Computed values

Formula; Space group; Case; experimental value; Method; Remark; Result
cobalt(II) oxide; R-3m, No. 166; -; CoO (Fm-3m): refractive index 2.3 (at 589 nm), electronic permittivity 5.3 (295 K); r2SCAN+U shifted to the HSE06 gap; -; "n(0) 2.15; optical permittivity ε_opt 4.63; index of refraction at 589 nm 2.21; Abbe number (ν_d) 27; lowest photon energy with direct absorption coefficient α_dir ≥ 1 μm⁻¹ 4.25 eV; theoretical absorption threshold measured from the band-gap energy 0.77 eV"
Ho0.6Al0.4O1.5/GaN interface; -; -; -; r2SCAN with hybrid band edges; "a learned potential made the glass; this method failed a lab check: barrier for electrons; 4f levels left out"; barrier height for electrons going from GaN to Ho0.6Al0.4O1.5 1.82 eV
intermetallic CaY3Ru; P21/m, No. 11; -; -; DFT-r2SCAN; -; "n(Y 4d) per atom summed over filled states 2.0; centroid of the occupied Y 4d PDOS (E_F = 0) -1.43 eV; n(Ru 4d) per atom summed over filled states 7.6; centroid of the occupied Ru 4d PDOS (E_F = 0) -1.97 eV"
barium terbium sulfide BaTb2S4; Pnma, No. 62; Tb-on-Ba antisite defect; -; DFT-HSE06; 4f levels left out; "(+1/0) charge transition level above the VBM 2.55 eV; (+1/0) charge transition level below the CBM 0.03 eV"
intermetallic Sr2Ag3In4Sn; P-4m2, No. 115; -; -; DFT-r2SCAN; -; "n(Ag 4d) per atom summed over filled states 9.8; centroid of the occupied Ag 4d PDOS (E_F = 0) -5.07 eV; n(In 5s) per atom summed over filled states 1.4; centroid of the occupied In 5s PDOS (E_F = 0) -5.49 eV; n(In 5p) per atom summed over filled states 2.5; centroid of the occupied In 5p PDOS (E_F = 0) -2.42 eV"
calcium magnesium germanide CaMgGe; Pnma, No. 62; N dopant on a Ge site; -; r2SCAN with HSE06 band edges; further charges may be stable; number of unpaired electrons per defect of charge 0 1
L12 TiCo3; Pm-3m, No. 221; -; -; DFT-PBEsol; the magnetic order is undecided; "maximum atomic magnetic moment μ_max 0.25 μB; saturation magnetisation μ_0M_s 0.17 T; magnitude of the spin polarization at the Fermi level 33 %; E(lowest non-FM order) − E(FM) 1 meV per magnetic atom"
barium lanthanum bismuth oxide Ba2LaBiO6; Fm-3m, No. 225; -; -; DFT-r2SCAN; -; "m*_DOS (electrons) 0.94 m0; effective density of states for electrons at room temperature 2.3e+19 per cm³; splitting between the lowest and second-lowest conduction bands 3.08 eV; effective mass of holes 1.1 m0; m_h* (DOS) 10 m0; effective density of states in the valence band at room temperature 8.2e+20 per cm³"
rubidium scandium protactinium telluride Rb3Sc3PaTe8; R-3m, No. 166; -; -; r2SCAN+rVV10; -; "n(Te 5s) per atom summed over filled states 1.8; Te 5s-band center vs. VBM (occupied states) -10.96 eV; n(Te 5p) per atom summed over filled states 4.7; Te 5p-band center vs. VBM (occupied states) -2.58 eV"
BTGS; P321, No. 150; -; -; DFT-r2SCAN; -; "rms atomic displacement of barium per Cartesian direction at 0 K 0.037 angstrom; rms atomic displacement of gallium per Cartesian direction at 0 K 0.037 angstrom; rms atomic displacement of tantalum per Cartesian direction at 0 K 0.029 angstrom; rms atomic displacement of silicon per Cartesian direction at 0 K 0.042 angstrom; rms atomic displacement of oxygen per Cartesian direction at 0 K 0.059 angstrom"
intermetallic Mg2Pd8Ga; C2/m, No. 12; -; -; DFT-r2SCAN; -; "ε″ (interband, 3 eV) 10; ε″ (interband, 5 eV) 5.6"
gudmundite (FeSbS); -; -; -; DFT-r2SCAN; -; elastic stiffness constant C46 -20.8 GPa
B2 iron monosilicide; -; -; -; DFT-r2SCAN; -; median phonon energy weighted by contribution to the resistivity at 77 K 13 meV
erbium iridium boride ErIr3B2; P6/mmm, No. 191; (11-21) face; -; RPA, on RPBE's structures; -; RPA adsorption energy of CO -1.98 eV
thulium oxyorthosilicate; P21/c, No. 14; temperature: 600 K; -; DFT-r2SCAN; -; "κ_lat 2.1 W m⁻¹ K⁻¹; κ_lat without phonon-isotope scattering 2.1 W m⁻¹ K⁻¹; lattice thermal conductivity at a crystallite size of 100 nm 1.8 W m⁻¹ K⁻¹; thermal diffusivity due to phonons 0.68 mm²/s; volumetric heat capacity at constant volume 3.09 MJ/(m³ K); heat-capacity-weighted anharmonic phonon linewidth as a percentage of frequency 4.2"
Cu2HfSeS2; C2/m, No. 12; -; -; DFT-r2SCAN; -; "V_zz at the Hf nucleus -12.2 ×10²¹ V/m²; hafnium electric field gradient (EFG) asymmetry parameter 0.18; absolute value of eQV_zz/h at the hafnium nucleus 992 MHz; highest Hf NQR frequency 212 MHz; V_zz at the Se nucleus 10.7 ×10²¹ V/m²; selenium electric field gradient (EFG) asymmetry parameter 0.59"